{"compound": "Gd4Lu2Al9SiO23N", "space_group": "C2", "method": "r2SCAN+U, at the ground state's structure", "estimated EC − E_5d(Ce³⁺) [eV]": 0.40}
{"compound": "potassium gadolinium fluoride (KGdF₄)", "space_group": "Pnma", "method": "PBEsol, at the ground state's structure", "estimated EC − E_5d(Ce³⁺) [eV]": 0.56}
{"compound": "Cs2BaCl4", "space_group": "I-42d", "method": "r2SCAN+U, at the ground state's structure", "estimated EC − E_5d(Ce³⁺) [eV]": 2.00}
{"compound": "Sr3AlO4F", "space_group": "I4/mcm", "method": "r2SCAN+U, at the ground state's structure", "estimated EC − E_5d(Ce³⁺) [eV]": 1.20}